Calculated properties

* HfNiCuAl [P-3m1, No. 164]: HSE06 volume 14.8 Å³ per atom
* PuO(PO4) [Pnma, No. 62]: r2SCAN+U volume 14.5 Å³ per atom